| Formula | Space group | Method | Result |
|---|---|---|---|
| monoclinic Cs6H2ClF3 | #12 | r²SCAN+rVV10 | distance to the convex hull 29 meV atom⁻¹; energy of cohesion 3.03 eV per atom; mass per unit volume 4.06 g/cm^3 |
| cubic Cs2KRhI6 | #225 | r²SCAN+rVV10 | distance to the convex hull 59 meV atom⁻¹; energy of cohesion 2.85 eV per atom; mass per unit volume 4.63 g/cm^3; formation enthalpy with spin-orbit coupling -1.132 eV per atom |
| monoclinic PbFe2Cl8 | #12 | r²SCAN+U+rVV10 | distance to the convex hull 64 meV atom⁻¹; mass per unit volume 3.25 g/cm^3; formation enthalpy with spin-orbit coupling -1.052 eV per atom |
| NaCo(SO4)2 | C2/m | r²SCAN+U | distance to the convex hull 13 meV atom⁻¹; mass per unit volume 3.14 g/cm^3 |
| monoclinic Li4AlSbO6 | #5 | r²SCAN | distance to the convex hull 0.0 meV atom⁻¹; energy of cohesion 4.81 eV per atom; mass per unit volume 4.25 g/cm^3; formation enthalpy with spin-orbit coupling -2.344 eV per atom |
| orthorhombic V2SiO4 | #62 | r²SCAN+U | distance to the convex hull 27 meV atom⁻¹; mass per unit volume 4.16 g/cm^3 |
| orthorhombic CuAsSe2 | #62 | r²SCAN+rVV10 | distance to the convex hull 23 meV atom⁻¹; energy of cohesion 3.29 eV per atom; mass per unit volume 5.66 g/cm^3 |
| monoclinic K2La4Cu4S9 | #12 | r²SCAN | distance to the convex hull 26 meV atom⁻¹; energy of cohesion 4.80 eV per atom; mass per unit volume 4.28 g/cm^3 |
| monoclinic Cs2Rb4Be2O5 | #12 | r²SCAN | distance to the convex hull 4 meV atom⁻¹; energy of cohesion 3.77 eV per atom; mass per unit volume 4.44 g/cm^3 |
| monoclinic Tl2TcBr2F4 | #12 | r²SCAN+rVV10 | distance to the convex hull 46 meV atom⁻¹; energy of cohesion 3.77 eV per atom; mass per unit volume 6.51 g/cm^3; formation enthalpy with spin-orbit coupling -1.747 eV per atom |
| monoclinic KSrSnCl5 | #15 | r²SCAN+rVV10 | distance to the convex hull 100 meV atom⁻¹; energy of cohesion 3.66 eV per atom; mass per unit volume 2.69 g/cm^3; formation enthalpy with spin-orbit coupling -2.046 eV per atom |
| monoclinic Tl2TiCl4F2 | #12 | r²SCAN+rVV10 | distance to the convex hull 13 meV atom⁻¹; energy of cohesion 3.97 eV per atom; mass per unit volume 5.24 g/cm^3; formation enthalpy with spin-orbit coupling -2.073 eV per atom |
| tetragonal K2CaSnS4 | #121 | r²SCAN+rVV10 | distance to the convex hull 40 meV atom⁻¹; energy of cohesion 3.89 eV per atom; mass per unit volume 2.96 g/cm^3; formation enthalpy with spin-orbit coupling -1.406 eV per atom |
| triclinic SrAg2CuCl6 | #1 | r²SCAN+rVV10 | distance to the convex hull 77 meV atom⁻¹; energy of cohesion 3.34 eV per atom; mass per unit volume 3.99 g/cm^3 |
| rhombohedral K4CeTb3S8 | #166 | r²SCAN+rVV10 | distance to the convex hull 4 meV atom⁻¹; mass per unit volume 4.07 g/cm^3; M_tot (excl. Tb 4f) 1 μB per formula unit |
| trigonal TlGeSbO6 | #163 | r²SCAN | distance to the convex hull 0.0 meV atom⁻¹; energy of cohesion 4.28 eV per atom; mass per unit volume 7.67 g/cm^3; formation enthalpy with spin-orbit coupling -1.419 eV per atom |
| Rb4Sr2TiAs4 | Cc | r²SCAN+rVV10 | distance to the convex hull 0.0 meV atom⁻¹; energy of cohesion 3.14 eV per atom; mass per unit volume 3.88 g/cm^3 |
| monoclinic potassium aluminium tetrafluoride | #11 | r²SCAN | distance to the convex hull 0.0 meV atom⁻¹; energy of cohesion 4.98 eV per atom; mass per unit volume 2.89 g/cm^3 |
| rhombohedral Rb8HBr3Cl4 | #166 | r²SCAN+rVV10 | distance to the convex hull 19 meV atom⁻¹; energy of cohesion 3.07 eV per atom; mass per unit volume 3.04 g/cm^3 |
| TaVO5 | Pnma | r²SCAN | distance to the convex hull 0.0 meV atom⁻¹; energy of cohesion 6.67 eV per atom; mass per unit volume 4.50 g/cm^3; formation enthalpy with spin-orbit coupling -2.831 eV per atom |
| monoclinic C3H5NO3 | #14 | r²SCAN+rVV10 | distance to the convex hull 153 meV atom⁻¹; energy of cohesion 4.66 eV per atom; mass per unit volume 1.69 g/cm^3 |
| trigonal CaYInBr6 | #163 | r²SCAN+rVV10 | distance to the convex hull 23 meV atom⁻¹; energy of cohesion 3.87 eV per atom; mass per unit volume 3.78 g/cm^3 |
| tetragonal CdZnSn2Sb4 | #82 | r²SCAN+rVV10 | distance to the convex hull 4 meV atom⁻¹; energy of cohesion 2.70 eV per atom; mass per unit volume 5.73 g/cm^3; formation enthalpy with spin-orbit coupling -0.064 eV per atom |
| Fr2IF | P4/nmm | r²SCAN+rVV10 | distance to the convex hull 20 meV atom⁻¹; mass per unit volume 5.70 g/cm^3; formation enthalpy with spin-orbit coupling -2.264 eV per atom |
| monoclinic SbHSF10 | #14 | r²SCAN+rVV10 | distance to the convex hull 0.0 meV atom⁻¹; energy of cohesion 3.44 eV per atom; mass per unit volume 3.43 g/cm^3; formation enthalpy with spin-orbit coupling -2.122 eV per atom |
| rhombohedral K6PbF8 | #148 | r²SCAN | distance to the convex hull 53 meV atom⁻¹; energy of cohesion 3.80 eV per atom; mass per unit volume 3.51 g/cm^3; formation enthalpy with spin-orbit coupling -2.781 eV per atom |
| triclinic AgSbI | #2 | r²SCAN+rVV10 | distance to the convex hull 62 meV atom⁻¹; energy of cohesion 2.59 eV per atom; mass per unit volume 6.21 g/cm^3; formation enthalpy with spin-orbit coupling -0.111 eV per atom |
| rhombohedral SrReF6 | #148 | r²SCAN | distance to the convex hull 0.0 meV atom⁻¹; energy of cohesion 4.88 eV per atom; mass per unit volume 4.64 g/cm^3; formation enthalpy with spin-orbit coupling -3.049 eV per atom |
| La2ZnMnO6 | P21/c | r²SCAN+U | distance to the convex hull 0.0 meV atom⁻¹; mass per unit volume 6.92 g/cm^3 |
| triclinic C10H4Fe2O7S | #2 | r²SCAN+rVV10 | distance to the convex hull 321 meV atom⁻¹; energy of cohesion 5.46 eV per atom; mass per unit volume 2.07 g/cm^3 |
| orthorhombic Y2ZrO5 | #62 | r²SCAN | distance to the convex hull 30 meV atom⁻¹; energy of cohesion 7.34 eV per atom; mass per unit volume 6.15 g/cm^3 |
| K3Na3ZnF8 | R-3m | r²SCAN | distance to the convex hull 48 meV atom⁻¹; energy of cohesion 3.82 eV per atom; mass per unit volume 2.87 g/cm^3 |